DFT results

Within DFT-r2SCAN, Rh₂IrGa₈ [C2/m] is found to have a stiffness matrix element C46 of 8.2 GPa.